LuTe (P6_3/mmc) was studied in GGA-PBE, where its unit-cell volume (Z = 2) equals 111.6 Å³.

Na2CoPd2O6 (C2/m) was studied in r2SCAN+U, where its cell volume equals 258.5 Å³, its number of formula units Z equals 2 and its volume per atom equals 11.75 Å³.

Within r²SCAN, Sc3HfN4 (I4/mmm) is found to have a unit cell volume of 182.4 Å³ and a number of formula units Z of 2.

cubic SrNbO3 was studied in GGA-PBEsol, where its unit cell volume equals 64.60 Å³ and its number of atoms in the cell equals 5.

TaNi2P2 (P-3m1) was studied in mBEEF, where its cell volume equals 65.95 Å³ and its number of formula units Z equals 1.

Cd2SeTe (R3m) was studied in GGA-PBEsol, where its cell volume V (hexagonal axes) equals 373.9 Å³, its number of formula units Z equals 3 and its volume per atom equals 31.16 Å³.

Pt7In (Fm-3m) was studied in PET-OMat-S (machine-learned potential), where its cell volume V (Z = 4) equals 513.8 Å³.

Within GGA-PBEsol, Zn3CdSe4 (Cm) is found to have a unit cell volume of 379.7 Å³ and a number of formula units Z of 2.

Hf2VPt (P4/mmm) was studied in r²SCAN, where its cell volume equals 70.40 Å³, its number of atoms in the cell equals 4 and its volume per atom equals 17.60 Å³.

Within CHGNet 0.3.0 (machine-learned potential), In2AlGaN4 (Pm) is found to have a volume of the unit cell of 106.8 Å³ and a number of formula units Z of 1.

CsLaO2 (R3m) was studied in revTPSS, where its unit cell volume (hexagonal axes) equals 254.1 Å³ and its number of formula units Z equals 3.

Au2CdSiTe4 (I-42m) was studied in PBEsol+D3(BJ), where its cell volume V (Z = 2) equals 479.1 Å³.

Within PET-OMAD-S+D3(BJ) (machine-learned potential), BiSbTe3 (P2_1/m) is found to have a volume of the unit cell (10 atoms) of 305.8 Å³ and a volume per atom of 30.58 Å³.

Within r²SCAN, Ga2AlAs2Sb (Imm2) is found to have a conventional cell volume of 297.9 Å³ and a number of formula units Z of 2.

Ge2SiN4 (P2_1/m) was studied in LDA, where its unit cell volume equals 161.1 Å³ and its number of atoms in the cell equals 14.

FrAu2CuTe2 (C2/m) was studied in r²SCAN, where its unit cell volume (12 atoms) equals 424.4 Å³ and its volume per atom equals 35.37 Å³.

Within GGA-PBEsol, Hf3VAlSi3 (Pm) is found to have a unit-cell volume (8 atoms) of 130.0 Å³ and a volume per atom of 16.24 Å³.

Within r²SCAN, fluorite-type SiO2 (Fm-3m) is found to have a unit cell volume of 92.87 Å³ and a number of atoms in the cell of 12.

Ba2NaAgCu2O4 (P-1) was studied in MACE-MPA-0 (machine-learned potential), where its unit cell volume (10 atoms) equals 190.0 Å³.

Within r²SCAN, Tl12V4As2O21 (P-31m) is found to have a volume of the unit cell (39 atoms) of 710.2 Å³.

Within LDA, VNi (Cmmm) is found to have a cell volume V (Z = 4) of 90.02 Å³.

L10 CuNi was studied in PET-OMat-S (machine-learned potential), where its cell volume (2 atoms) equals 22.38 Å³.

Within GGA-PBEsol, BaAuSn (P-6m2) (remark: doubtful: it relaxed to a cell whose proportions differ from the given one's by over 8%) is found to have a unit-cell volume (3 atoms) of 88.40 Å³ and a volume per atom of 29.47 Å³.

Within r2SCAN+U, Lu2MnCrO7 (Imma) is found to have a volume of the unit cell (Z = 4) of 474.8 Å³.